DFT results

Crystal & Space group & Method & Result \\
\hline
MgPtSi & F-43m & r2SCAN+SOC & unit cell volume (12 atoms) 207.5 Å³ \\
KRhSe2 & R-3m & TM & unit cell volume (hexagonal axes) 270.0 Å³; number of formula units Z 3; volume per atom 22.50 Å³ \\
monoclinic AlGa$_2$InN$_2$P$_2$ & Pm, #6 & r2SCAN meta-GGA & unit cell volume 266.6 Å³; number of formula units Z 2 \\
orthorhombic CuF$_3$Na & Pnma, #62 & PET-OMat-S (machine-learned potential) & unit cell volume (20 atoms) 243.8 Å³ \\
tetragonal C$_2$NbTa & P4/mmm, #123 & WC & unit cell volume 44.27 Å³; number of atoms in the cell 4 \\
trigonal SSe$_3$Sn$_2$ & P3m1, #156 & PBE+D3(BJ) & unit cell volume (6 atoms) 141.7 Å³ \\
cubic As$_3$Ir & Im$\bar{3}$, #204 & optB86b-vdW & unit cell volume 622.7 Å³; number of atoms in the cell 32; volume per atom 19.46 Å³ \\
orthorhombic AlAs$_4$In$_3$ & Pmm2, #25 & r2SCAN meta-GGA & unit cell volume 215.4 Å³; number of formula units Z 1 \\
cubic Ru & Im$\bar{3}$m, #229 & EAM (force field) & unit cell volume (2 atoms) 26.75 Å³ \\
tetragonal GaHO$_3$Sr$_2$ & I4mm, #107 & DFT (PBEsol) & unit cell volume (14 atoms) 188.2 Å³ \\
monoclinic AsIn$_8$P$_3$Pb$_2$ & Pm, #6 & DFT (PBEsol) & unit cell volume 342.6 Å³; number of formula units Z 1 \\
orthorhombic ScSi & Pnma, #62 & MACE-MPA-0 (machine-learned potential) & unit cell volume (Z = 4) 144.2 Å³ \\
rhombohedral Bi$_3$K$_3$PuS$_8$ & R$\bar{3}$m, #166 & r2SCAN+rVV10 & unit cell volume (hexagonal axes) 1273 Å³; number of atoms in the cell 45 \\
monoclinic Ge$_8$SSe$_7$ & Pm, #6 & r2SCAN+rVV10 & unit cell volume 374.4 Å³; number of atoms in the cell 16; volume per atom 23.40 Å³ \\
hexagonal BeIr & P$\bar{6}$m2, #187 & r2SCAN meta-GGA & unit cell volume 22.72 Å³; number of formula units Z 1; volume per atom 11.36 Å³ \\
monoclinic Al$_3$AsS$_3$ & Cm, #8 & HSE06 hybrid DFT & unit cell volume 315.1 Å³; number of formula units Z 2; volume per atom 22.51 Å³ \\